Calculated properties

| Compound | Space group | Functional | Result |
|---|---|---|---|
| monoclinic KCu2F5 | C2/c | HSE | calculated minimum vertical gap between the valence and conduction bands 4.61 eV |
| monoclinic In2HfF6 | C2/m | HSE | calculated minimum vertical gap between the valence and conduction bands 3.74 eV; calculated Eg^SOC 3.23 eV; calculated SOC-corrected minimum direct gap 3.72 eV |
| rhombohedral YAcBi2O6 | R3 | HSE | calculated minimum vertical gap between the valence and conduction bands 4.34 eV; calculated Eg^SOC 3.72 eV; calculated SOC-corrected minimum direct gap 3.79 eV |
| tetragonal Rb2HgPdBr6 | I4/mmm | r2SCAN+rVV10 | calculated minimum vertical gap between the valence and conduction bands 0.92 eV; calculated Eg^SOC 0.75 eV |
| orthorhombic NaLiGeBr4 | Imma | HSE | calculated minimum vertical gap between the valence and conduction bands 3.78 eV; calculated Eg^SOC 3.40 eV |
| In2GaCrCl6 | R-3 | HSE | calculated minimum vertical gap between the valence and conduction bands 2.53 eV |
| orthorhombic MgSeO4 (magnesium selenate) | Cmcm | HSE | calculated minimum vertical gap between the valence and conduction bands 5.57 eV; D_calc 3.77 g cm⁻³; energy above the convex hull of competing phases -57 meV/atom |
| IrSiTe | P21/c | HSE | calculated minimum vertical gap between the valence and conduction bands 1.75 eV; calculated Eg^SOC 1.51 eV; calculated SOC-corrected minimum direct gap 1.73 eV |
| monoclinic C7H5Br2NS | P2_1/c | r2SCAN+rVV10 | calculated minimum vertical gap between the valence and conduction bands 2.96 eV |
| rhombohedral Fe3Cr2P6TeO24 | R3 | HSE | calculated minimum vertical gap between the valence and conduction bands 2.63 eV; calculated Eg^SOC 1.43 eV |
| Ag6AuF12 | P-1 | HSE | calculated minimum vertical gap between the valence and conduction bands 0.30 eV; calculated Eg^SOC 0.27 eV |
| rhombohedral BiAsTe2S | R3m | HSE | calculated minimum vertical gap between the valence and conduction bands 0.94 eV |